Calculated properties

| Compound | Space group | Case | Functional | Remark | Result |
|---|---|---|---|---|---|
| β-gallia | - | vacancy–Ca complex (v_Ga–Ca_Ga) | r2SCAN | Ca_Ga–v_Ga(-3) may not be converged; Ca_Ga–v_Ga can rearrange into a lower defect | metastable transition level above valence band (-2/-3) 1.49 eV |
| alpha-quartz silicon dioxide | - | Na–B complex (Na_i–B_Si) | HSE06 | the host may rearrange around B_Si–Na_i(-2); some electrons of B_Si–Na_i(-2) may be the host's own | metastable transition level above valence band (-1/-2) 6.64 eV; metastable transition level below conduction band (-1/-2) 1.14 eV |
| diamond cubic silicon | Fd-3m | Si–Sn complex (Si_i–Sn_Si) | r2SCAN | - | metastable transition level above valence band (+2/+1) 0.47 eV; metastable transition level above valence band (+1/0) 0.58 eV |
| hexagonal lanthanum(III) oxide | - | Si–Hf complex (Si_La–Hf_La) | r2SCAN | - | metastable transition level above valence band (+3/+2) -0.31 eV |
| cubic yttrium(III) oxide | - | vacancy–Si complex (v_O–Si_Y) | HSE06 | - | metastable transition level above valence band (+1/0) 4.64 eV; metastable transition level below conduction band (+1/0) 1.01 eV; metastable transition level above valence band (0/-1) 4.43 eV; metastable transition level below conduction band (0/-1) 1.23 eV; metastable transition level above valence band (-1/-2) 5.24 eV; metastable transition level below conduction band (-1/-2) 0.42 eV |
| beta-silicon nitride | - | vacancy–Mg complex (v_N–Mg_Si) | r2SCAN | - | metastable transition level above valence band (+1/0) 0.89 eV; metastable transition level above valence band (0/-1) 0.42 eV |
| wurtzite ZnO | P63mc | vacancy of Zn next to a vacancy of Zn | r2SCAN | - | metastable transition level above valence band (-2/-3) 0.90 eV |
| m-hafnium dioxide | - | missing Hf atom | PBE0 | - | metastable transition level above valence band (-2/-3) 2.63 eV |
| InGaZnO4 | P2/m | Zn on Ga's site next to a vacancy of Ga, an ordered alloy | r2SCAN | the host may rearrange around Zn_Ga–v_Ga(-1) | metastable transition level above valence band (-1/-2) 0.92 eV |
| monoclinic zirconium oxide | P2_1/c | vacancy–Si complex (v_Zr–Si_Zr) | HSE06 | - | metastable transition level above valence band (-1/-2) 1.87 eV; metastable transition level below conduction band (-1/-2) 3.34 eV; metastable transition level above valence band (-2/-3) 1.48 eV; metastable transition level below conduction band (-2/-3) 3.73 eV |
| ordered Hf0.5Zr0.5O2 | Pc | vacancy–La complex (v_O–La_Zr), ordered alloy | PBE0 | - | metastable transition level above valence band (-1/-2) 5.64 eV; metastable transition level above valence band (-2/-3) 5.57 eV |
| c-boron nitride | - | H–C complex (H_i–C_N) | HSE06 | - | metastable transition level above valence band (-1/-2) 4.77 eV; metastable transition level below conduction band (-1/-2) 1.02 eV |
| rutile germanium oxide | P4_2/mnm | N–F complex (N_O–F_O) | PBE0 | F_O–N_O(+6) may not be converged; the host may rearrange around F_O–N_O(+6) | metastable transition level above valence band (+6/+5) 0.45 eV |
| zinc-blende CdTe | F-43m | P on Te's site next to P on Te's site | HSE06 | - | metastable transition level above valence band (-1/-2) 0.38 eV; metastable transition level below conduction band (-1/-2) 1.14 eV |
| rutile stannic oxide | P4_2/mnm | vacancy–Nb complex (v_O–Nb_Sn) | HSE06 | - | metastable transition level above valence band (+3/+2) 2.30 eV; metastable transition level below conduction band (+3/+2) 0.54 eV; metastable transition level above valence band (+2/+1) 2.24 eV; metastable transition level below conduction band (+2/+1) 0.60 eV |
| cubic zinc(II) sulfide | - | zinc–sulfur divacancy (v_Zn–v_S) | HSE06 | the host may rearrange around v_S–v_Zn(+2) | metastable transition level above valence band (+2/+1) 0.40 eV; metastable transition level below conduction band (+2/+1) 2.97 eV |